Computed values

TiHf₃CaSe₈ (R-3m, rhombohedral); r²SCAN+rVV10; unit-cell volume (hexagonal axes): 985.5 Å³; number of atoms in the cell: 39
matlockite-type BaFCl (P4/nmm, tetragonal); DFT-r2SCAN; unit-cell volume: 139.9 Å³; number of formula units Z: 2; volume per atom: 23.32 Å³
Mo₈Ta (I4/mmm, tetragonal); SevenNet-0 (machine-learned potential); conventional cell volume: 291.3 Å³; number of formula units Z: 2
Ru₃P₂ (P-4m2, tetragonal); DFT-r2SCAN; volume of the unit cell (Z = 1): 69.60 Å³
Ni₁₂Fe₃Li (P4/mmm, tetragonal); DFT-r2SCAN; cell volume (16 atoms): 172.2 Å³; volume per atom: 10.76 Å³
CeSmN2 (R-3m); DFT-PBEsol; unit cell volume (hexagonal axes, 24 atoms): 374.6 Å³; volume per atom: 15.61 Å³
C₁₃H₁₃N₅O₆ (P-1, triclinic); r²SCAN+rVV10; volume of the conventional unit cell (74 atoms): 697.1 Å³; volume per atom: 9.420 Å³
NiAs₂Se₆ (P-31m, trigonal); DFT-PBE; volume of the conventional unit cell: 198.1 Å³; number of formula units Z: 1; volume per atom: 22.02 Å³